Simulation summary

Compound; Space group; Functional; Calculated band gap [eV]
Na3Ge5TaO14; P321; HSE; 4.50